First-principles data

Compound & Symmetry & Functional & Remark & Result \\
\hline
tetragonal Ba$_{3}$BN$_{3}$ & P4/mmm, #123 & HSE06+SOC & - & equilibrium electron-hole pair density of the undoped crystal at 900 K 2.8e+16 cm⁻³ \\
B20 rhodium germanide & - & r2SCAN+SOC & The undoped crystal's own electrons and holes change the coefficient by 10 μV/K or more up to 10²¹ per cm³ at 300 K, up to 10²¹ at 600 K and up to 10²¹ at 900 K, and the second set's often at heavier doping and lower temperature too. Those values hang on the overlap, and on giving electrons and holes the same relaxation time. HSE06 gives these bands no gap & equilibrium electron-hole pair density of the undoped crystal at 300 K 4.6e+20 cm⁻³; equilibrium electron-hole pair density of the undoped crystal at 600 K 5.9e+20 cm⁻³; equilibrium electron-hole pair density of the undoped crystal at 900 K 8e+20 cm⁻³ \\
orthorhombic Y$_{2}$Se$_{3}$ (yttrium(III) selenide) & Fddd, #70 & HSE06+SOC & - & equilibrium electron-hole pair density of the undoped crystal at 900 K 5.3e+14 cm⁻³ \\
monoclinic CdSbS$_{2}$Br & C2/m, #12 & r2SCAN+SOC & - & equilibrium electron-hole pair density of the undoped crystal at 900 K 3.1e+15 cm⁻³ \\